| Compound | Symmetry | Case | Theory | Remark | Result | experiment |
|---|---|---|---|---|---|---|
| Al1 Co1 Sc3 | C2/m | - | DFT-r2SCAN | - | C44 60.3 GPa; C55 25.2 GPa; C66 61.0 GPa; C15 -6.6 GPa; C25 9.0 GPa; C35 6.0 GPa | - |
| zinc metasilicate (ZnSiO3) | Amm2 | - | DFT-r2SCAN | doubtful | direction-averaged hole mass m_h (harmonic mean) 1.866 m₀ | - |
| Cu1 Ir1 Nb1 Rh1 | F-43m | - | DFT-r2SCAN | - | wavelength of the reflectance dip 700 nm; reflectance R(λ_dip) 52 % | - |
| ZnSiAs0.75P1.25 | I-42d | configurationally random alloy | DFT-r2SCAN | - | mixing enthalpy 6.8 meV per atom; Ω (regular solution model) 0.058 eV per shared site; calculated density 3.94 g/cm³; V/V_Vegard − 1 -0.1 % | - |
| ordered AgTe0.5S1.5 | Cc | chlorine substituting for sulfur, Wyckoff site 4a, x = 0.26, y = 0.46, z = 0.68 | DFT-HSE06 | - | trap level E_t − E_v (+/0) 1.16 eV; trap depth E_c − E_t (+/0) 1.11 eV; trap level E_t − E_v (0/−) 1.22 eV; trap depth E_c − E_t (0/−) 1.05 eV | - |
| Al20 Cr2 Pr1 | Fd-3m | - | DFT-r2SCAN | - | CIELAB lightness L* 87; colour parameter a* 0.00; CIELAB b* 4; metric chroma C*_ab 4 | - |
| ZrO2 | - | S migration by the interstitial mechanism, monoclinic, charge +2 | RPA+ on HSE06's orbitals | In earlier runs, with structures that HSE06 relaxed itself, its barrier was 2.32 eV, so r2SCAN's may not suit this or the later methods; this method missed its lab check | diffusion barrier in the (1 0 0) plane 2.40 eV | - |
| copper(II) aluminate (CuAl2O4) | Fd-3m | - | BEEF-vdW, with its ensemble's spread | - | formation energy from the elements -2.26 eV per atom | formation enthalpy -1823 kJ/mol, or -2.6984 eV/atom (298 K) |
| Dy1 Ni1 Zn1 | Pnma | - | DFT-r2SCAN | - | shear modulus 31 GPa; E-modulus 84 GPa | - |
| tetragonal AlInAs2(100) [zincblende (110)] covered by tetragonal TiAl(110) | - | - | r2SCAN+rVV10 with HSE06 band edges | this method failed a lab check: a barrier's change between two metals on one substrate | n-type SBH 0.33 eV; p-type SBH 1.07 eV | - |
| Ag1 Ba1 Br6 | R-3m | - | DFT-PBEsol | - | electronic density of states near the Fermi level (within about 0.2 eV) 0.349 states/eV per atom; modulus of rigidity (Hill average) 8.28 GPa; Young's modulus (Voigt–Reuss–Hill average) 21.98 GPa; C11 24.86 GPa; C12 12.55 GPa; C13 22.43 GPa | - |
| Ag3 Cl5 | C2/m | uniaxial strain ε = +2% along [010] | vdW-DF2 | - | volume 27.0 Å3/atom | - |
| A-site-ordered perovskite NdCu3Ru4O12 | - | - | r2SCAN+U | 4f levels left out | net non-4f magnetic moment 8 μB per formula unit; magnetic polarization J with 4f moments omitted 0.45 T; P(E_F) in % without 4f magnetic moments -100 | - |
| In1 O3 Sc1 | Ibca | - | DFT-r2SCAN | - | magnetic moment 0.00 μB per atom | - |
| NaMg2(SeO3)2(OH) | Pnma | - | DFT-r2SCAN | - | band center of the strongest IR absorption 719 1/cm; highest infrared intensity among the vibrational modes 1082 km/mol; total infrared intensity 5691 km/mol; wavenumber of the highest-lying longitudinal polar phonon 3804 1/cm | - |
| Ga4 N1 P2 Sb1 | P-4m2 | - | SevenNet-l3i5 (machine-learned potential) | - | modulus of rigidity (Hill average) 27.35 GPa; Young's modulus (Voigt–Reuss–Hill average) 73.08 GPa; C11 115.1 GPa; C12 52.51 GPa; C13 60.04 GPa; C33 95.12 GPa | - |
| ordered Hf0.5Zr0.5Al2 | F-43m | - | DFT-HSE06 | - | electronic density of states near the Fermi level (within about 0.2 eV) 0.123 states/eV per atom | - |
| Ir1 Mo1 | P4/mmm | cell parameters taken from VIr | PET-MAD-S 1.6 (machine-learned potential) | - | lowest zone-centre optic mode frequency (negative when imaginary) 178.2 1/cm | - |
| As1 Ge1 In1 | Imm2 | - | DFT-HSE06 | - | calculated bandgap energy 0.34 eV | - |
| CrPt2Al | P4/mmm | neutral Cr-on-Al antisite, 32-atom cell | PBEsol+DMFT | - | largest persistent d-electron local moment in the paramagnet 3.951 μB; largest equal-time local magnetic moment of any d shell 4.098 μB | - |
| C6H3Br3O2 | P212121 | - | r2SCAN+rVV10 shifted to the HSE06 gap | - | threshold energy for direct absorption of 1 per micrometer 4.46 eV; calculated onset energy in excess of the band gap E_g 0.26 eV; threshold energy for direct absorption of 10 per micrometer 4.57 eV; 589 nm absorption coefficient due to k-conserving transitions 0.00 per μm; ideal solar cell efficiency for a 0.5 μm thick absorber with direct absorption only 0.0 % | - |
| Mg3 Ni1 Sr1 | Pm-3m | - | DFT-r2SCAN | - | mean atoms-in-molecules (AIM) charge on Sr 1.21 e; mean atoms-in-molecules (AIM) charge on Mg 1.10 e; mean atoms-in-molecules (AIM) charge on Ni -4.53 e | - |
| Ag6 Ga1 Zn5 | Cmmm | - | DFT-r2SCAN | - | EFG tensor eigenvalue V_zz for Ga 0.42 ×10²¹ V/m²; Ga quadrupolar asymmetry parameter η_Q 0.59; Ga quadrupolar coupling magnitude 1.72 MHz; max. NQR freq. (Ga) 0.910 MHz | - |
| Pt1 Ta2 Ti1 | Ama2 | - | DFT-PBEsol | - | volume 16.4 Å3/atom | - |